compound & symmetry & system & functional & remark & result \\
\hline
Ag₂HfF₆ & P6̄2m, no. 189 & S replacing F, 3g site at (0.66, 0, 0.5) & r²SCAN with HSE06 band edges & - & ZPL energy for hole capture by the -1 charge state 2.54 eV; reorganisation energy λ for hole capture by a centre of charge -1 0.68 eV; average vibrational quantum for hole capture by a center of charge -1 41 meV; lower-bound Huang-Rhys factor for capture of a hole by the defect with charge -1 16.3; luminescence band maximum for radiative capture of a hole by the defect with charge -1 1.87 eV \\
Y₄Hf₃O₁₂ & P1̄, no. 2 & interstitial O & r²SCAN with HSE06 band edges & - & zero-phonon energy for electron capture at a centre of charge 0 4.16 eV \\
brannerite-type magnesium metavanadate & - & interstitial H atom & r²SCAN with HSE06 band edges & - & ZPL energy for hole capture by the 0 charge state 2.69 eV; reorganisation energy λ for hole capture by a centre of charge 0 0.74 eV; luminescence band maximum for radiative capture of a hole by the defect with charge 0 1.94 eV; PL band width W(300 K) for hole capture by the 0 state 0.62 eV \\
Rb₂SrThS₄ & P2/m, no. 10 & Y replacing Th & r²SCAN+rVV10 with HSE06 band edges & - & zero-phonon energy for electron capture at a centre of charge 0 2.34 eV; Franck–Condon shift for electron capture at charge 0 0.63 eV; average phonon energy for electron capture in charge state 0 22 meV; Huang–Rhys factor (lower bound) for electron capture in the 0 charge state 28.2; classical barrier for electron capture by multiphonon emission at a center of charge 0 1.16 eV; free-to-bound emission peak (radiative electron capture, initial q = 0) 1.71 eV \\
BaMg₃TiN₄ & Cm, no. 8 & Al replacing Mg, 2a position with (x, y, z) = (0.65, 0, 0.83) & r²SCAN with HSE06 band edges & further charges may be stable & ZPL energy for hole capture by the 0 charge state 3.02 eV \\
orthorhombic bismuth metasilicate & Cmc2₁, no. 36 & N replacing O, 4a position with (x, y, z) = (0, 0.48, 0.7) & r²SCAN with HSE06 band edges & - & zero-phonon energy for electron capture at a centre of charge 0 2.57 eV; Franck–Condon shift for electron capture at charge 0 0.80 eV; average phonon energy for electron capture in charge state 0 77 meV; Huang–Rhys factor (lower bound) for electron capture in the 0 charge state 10.5; classical barrier for electron capture by multiphonon emission at a center of charge 0 0.97 eV; free-to-bound emission peak (radiative electron capture, initial q = 0) 1.76 eV \\
Zn₂SnSe₄ & I4̄, no. 82 & Se on the Zn site, Wyckoff 2c, x = 0, y = 0.5, z = 0.25 & r²SCAN+rVV10 with HSE06 band edges & - & zero-phonon energy for electron capture at a centre of charge +1 1.14 eV; Franck–Condon shift for electron capture at charge +1 0.36 eV; average phonon energy for electron capture in charge state +1 23 meV; classical barrier for electron capture by multiphonon emission at a center of charge +1 0.42 eV; free-to-bound emission peak (radiative electron capture, initial q = +1) 0.78 eV; emission FWHM at 300 K for electron capture in charge state +1 0.33 eV \\
Sc₂(CN₂)₃ (scandium carbodiimide) & R3̄c, no. 167 & Al replacing Sc & r²SCAN with HSE06 band edges & - & zero-phonon energy for electron capture at a centre of charge +1 4.05 eV; Franck–Condon shift for electron capture at charge +1 0.76 eV; average phonon energy for electron capture in charge state +1 67 meV; Huang–Rhys factor (lower bound) for electron capture in the +1 charge state 11.5; classical barrier for electron capture by multiphonon emission at a center of charge +1 3.53 eV; free-to-bound emission peak (radiative electron capture, initial q = +1) 3.28 eV \\